Computed values

| Formula | Space group | Theory | Result |
|---|---|---|---|
| A15 GaMo$_3$ | - | r2SCAN | direction-averaged CLTE at room temperature 6.268 10⁻⁶/K; heat-capacity-weighted average of the mode Grüneisen parameters at room temperature 1.792; heat capacity at constant pressure (300 K) 94.28 J/(mol K); S(298.15 K) 112.92 J/(mol K) |
| ScBiV2O8 | I-4m2 | PET-OMAD-S (machine-learned potential) | direction-averaged CLTE at room temperature 6.602 10⁻⁶/K; in-plane (⊥ c) coefficient of linear thermal expansion at room temperature 2.666 10⁻⁶/K; linear thermal expansion coefficient parallel to the c axis at room temperature 14.47 10⁻⁶/K; heat-capacity-weighted average of the mode Grüneisen parameters at room temperature 1.042; heat capacity at constant pressure (300 K) 230.4 J/(mol K); S(298.15 K) 260.4 J/(mol K) |